## NbNiZn intermetallic (P6̄2m)
r2SCAN meta-GGA results
volume of the conventional unit cell: 123.7 Å³
number of atoms in the cell: 9
volume per atom: 13.74 Å³